| crystal | space group | theory | result |
|---|---|---|---|
| Y3Cu2Au | P-3m1 | DFT (r2SCAN) | plasma frequency 4.31 eV; rms Fermi velocity 5.42 ×10⁵ m/s; resistivity times mean free path 14.8 ×10⁻¹⁶ Ω m²; lowest plasma frequency 4.19 eV; highest plasma frequency 4.37 eV; resistivity times mean free path along best axis 14.5 ×10⁻¹⁶ Ω m² |
| Ni6SiS2 | I4mm | DFT (r2SCAN) | formation energy -0.40 eV per atom |